First-principles data

| Formula | Symmetry | Theory | Result |
|---|---|---|---|
| C15H9NO6 | P-1 | r2SCAN+rVV10 | volume of the unit cell 587.1 Å³; number of atoms in the cell 62 |
| TiNbSb | P4/nmm | SCAN+rVV10 | volume of the conventional unit cell 110.3 Å³; number of atoms in the cell 6; volume per atom 18.39 Å³ |
| CsSrNi4As4 | P4/mmm | PBE | unit-cell volume 210.7 Å³; number of atoms in the cell 10 |
| cubic perovskite CsSnF3 | - | r²SCAN | unit cell volume (Z = 1) 106.4 Å³; volume per atom 21.28 Å³ |